Computed values

compound  space group  theory  remark  net moment per formula unit [μB]
VFeCoRh  Pmmm, no. 47  r²SCAN  doubtful; another spin order may be lower  2.78
CoCrN2  P-4m2, no. 115  GGA-PBEsol  -  0.90
ZnIn2SnO6  R3, no. 146  r2SCAN+rVV10  -  0.00
BaNi2Sb2  I4/mmm, no. 139  r2SCAN+rVV10  -  0.00
Ba5PdAu  C2/c, no. 15  r²SCAN  -  0.72
Mg3EuGe3  Cmcm, no. 63  PBE+U  other calculations of this phase find no net moment  7.09
Ba2SrRuS6  I4/m  GGA-PBEsol  another spin order may be lower  0.52
ZnRhCo2C  P4/mmm, no. 123  PBEsol+SOC  another spin order may be lower  1.01
Ti4MoB2  P2/m  r²SCAN  -  0.00
germanium(II) iodide  P63/mmc, no. 194  r2SCAN+D4  -  0.00
CrB-type ThPt  -  r²SCAN  -  0.00
Y8C3As2  C2/m, no. 12  r²SCAN  -  3.2
LiSiB  F-43m  r²SCAN  -  0.00
Rb2GdScO4  P-31m, no. 162  r2SCAN+rVV10  the magnetic order is undecided  2.33
fergusonite LuNbO4  C2/c  r²SCAN  -  0.00
sodium orthogermanate  I-42m, no. 121  r²SCAN  -  0.00
Fe2Co3Ge  P-3m1, no. 164  r²SCAN  -  10.89
Sr3NbFe2O9  P-3m1, no. 164  OFR2  -  7.00
La2Pt2O7  Fd-3m, no. 227  r²SCAN  -  0.00
Yb2MoN4  Pnma, no. 62  r²SCAN  -  1.50
Ta2MoCo  Fm-3m, no. 225  revPBE  -  0.96
CdNi3O4  Pm-3m, no. 221  GGA-PBE  another spin order may be lower  5.86
MnZnGe2As4  P2221, no. 17  r²SCAN  -  0.00
FeCuO3  R-3, no. 148  LDA+U  not the ground state  3.0
Cu2NiSnS4  I-4  GGA-PBEsol  other calculations of this phase find no net moment  0.68
ScNiGa5  P4/mmm  r²SCAN  -  0.00
Mn6Fe  R-3, no. 148  r²SCAN  -  0.00
Ag2MnGeSe4  I-42m  r²SCAN  another spin order may be lower  5.00
Y3Co2Ga  P4/mmm, no. 123  r²SCAN  doubtful; other calculations of this phase find no net moment  1.44
CsTi2W8Si20N40  Pm  r²SCAN  the magnetic order is undecided  0.81
Na2SnP2  Cmc21, no. 36  r2SCAN+rVV10  -  0.00
La2Mg3N4  R-3m, no. 166  r²SCAN  -  0.00